Simulation summary

At the PET-OMat-S (machine-learned potential) level, HfTaNbN₃ (I4mm) shows a unit cell volume of 135.1 Å³ and a number of formula units Z of 2. At the PBE0 level, RbKTa₂O₆ (Cm) shows a unit-cell volume of 259.0 Å³, a number of formula units Z of 2 and a volume per atom of 12.95 Å³. At the SevenNet-l3i5 (machine-learned potential) level, InGaAl2N4 (P-42m) shows a volume of the unit cell (8 atoms) of 96.77 Å³. According to PW91, Ga₈P₅Bi₂Sb (R3m) has a conventional cell volume (hexagonal axes) of 1217 Å³, a number of formula units Z of 3 and a volume per atom of 25.35 Å³. According to DFT-PBEsol, Ga₂Al₅As₅Sb₂ (R3m) has a cell volume (hexagonal axes, 42 atoms) of 1025 Å³. According to SevenNet-0 (machine-learned potential), LiAg2TaSe4 (P222) has a unit-cell volume (8 atoms) of 220.1 Å³ and a volume per atom of 27.52 Å³. At the BLYP level, La₆Pt₂Au (P-31m) shows a conventional cell volume (9 atoms) of 336.6 Å³. At the SevenNet-l3i5 (machine-learned potential) level, KScS2 (P63/mmc) shows a cell volume (8 atoms) of 185.7 Å³. At the r2SCAN+rVV10 level, CaZn₃Sb₈O₁₆ (P2) shows a unit cell volume (Z = 1) of 432.9 Å³ and a volume per atom of 15.46 Å³. According to DFT-r2SCAN, Pd₃InSn₂ (P-6m2) has a unit cell volume of 123.0 Å³ and a number of atoms in the cell of 6. At the DFT-PBEsol level, NaZnBi (P4/nmm) shows a volume of the unit cell (Z = 2) of 152.4 Å³. According to PET-OMat-S (machine-learned potential), HgCuSTe (R3m) has a cell volume (hexagonal axes, 24 atoms) of 613.2 Å³ and a volume per atom of 25.55 Å³. According to SevenNet-l3i5 (machine-learned potential), Ba₄GeTeI₂ (P2/m) has a conventional cell volume of 364.7 Å³ and a number of atoms in the cell of 8. According to MEAM (force field), β-NiMn has a cell volume of 23.36 Å³ and a number of atoms in the cell of 2. At the MACE-MPA-0 (machine-learned potential) level, ordered Ba₀.₅Sr₀.₅HfO₃ (I-42m) shows a volume of the conventional unit cell (20 atoms) of 288.5 Å³ and a volume per atom of 14.42 Å³. According to DFT-r2SCAN, Ca3Ga4 (Immm) has a cell volume V of 346.4 Å³, a number of atoms in the cell of 14 and a volume per atom of 24.74 Å³.